Simulation summary

tetragonal Ti2NbGe (space group P4/mmm, #123)
functional: r2SCAN meta-GGA
color coordinate L*: 80
redness (a*): -1
CIE b*: 4
C* value in CIELAB color space: 4

LuNi2O4 (space group Fd-3m)
functional: r²SCAN+U
color coordinate L*: 56
redness (a*): 3
CIE b*: 48
C* value in CIELAB color space: 48

tetragonal Pt2NiIn (space group P4/mmm, #123)
functional: r2SCAN meta-GGA
color coordinate L*: 84
redness (a*): 1
CIE b*: 1
C* value in CIELAB color space: 2

rhombohedral Mg3Hf2 (space group R-3m, #166)
functional: r2SCAN meta-GGA
color coordinate L*: 89
redness (a*): -5
CIE b*: 5
C* value in CIELAB color space: 7

cubic YScAuZn (space group F-43m, #216)
functional: r2SCAN meta-GGA
color coordinate L*: 68
redness (a*): 6
CIE b*: 6
C* value in CIELAB color space: 8

Ti2CdC MAX phase
functional: r2SCAN meta-GGA
color coordinate L*: 71
redness (a*): 4
CIE b*: -3
C* value in CIELAB color space: 5

Y3Au7Ge4 (space group C2/m)
functional: r2SCAN meta-GGA
color coordinate L*: 80
redness (a*): -1
CIE b*: 4
C* value in CIELAB color space: 4

rhombohedral MgZr3Rh4 (space group R-3m, #166)
functional: r2SCAN meta-GGA
color coordinate L*: 69
redness (a*): 2
CIE b*: -5
C* value in CIELAB color space: 6